Calculated properties

tetragonal intermetallic AuPd2Sn (space group I-4m2, no. 119); PET-OMat-S (machine-learned potential); unit cell volume: 138.8 Å³; number of atoms in the cell: 8; volume per atom: 17.34 Å³
Ge2SSe (space group P21/m); DFT-LDA; unit cell volume (8 atoms): 163.9 Å³
orthorhombic Ba2ScNbO6 (barium scandium niobium oxide) (space group Pmm2, no. 25); DFT (PBEsol); unit cell volume (Z = 1): 139.7 Å³
Cu2GaSbSe4 (space group I-42m); DFT (PBEsol); unit cell volume: 379.5 Å³; number of formula units Z: 2
orthorhombic In2GaP3 (indium gallium phosphide) (space group Imm2, no. 44); DFT-LDA; unit cell volume (Z = 2): 276.7 Å³
tetragonal CaCoNiSb2 (calcium cobalt nickel antimonide) (space group I-4m2, no. 119); DFT (PBEsol); unit cell volume (10 atoms): 196.5 Å³
tetragonal Pb2Sr2Sb2O (space group I4mm, no. 107); DFT (PBEsol); unit cell volume (14 atoms): 394.3 Å³
cubic TiPtSi (titanium platinum silicide) (space group F-43m, no. 216); PET-OMAD-S (machine-learned potential); unit cell volume (Z = 4): 199.3 Å³